First-principles data

Cs2Cu2TiS4 in P42/mcm was studied in PBE, where its calculated minimum vertical gap between the valence and conduction bands equals 1.88 eV.
LaAlF6 in R-3m was studied in r²SCAN, where its calculated minimum vertical gap between the valence and conduction bands equals 5.87 eV.
Within HSE06, Cu2Al3SbTe4 in I-4m2 is found to have a calculated minimum vertical gap between the valence and conduction bands of 1.49 eV.
LiYSe2 in R3m was studied in HSE06, where its calculated minimum vertical gap between the valence and conduction bands equals 2.12 eV.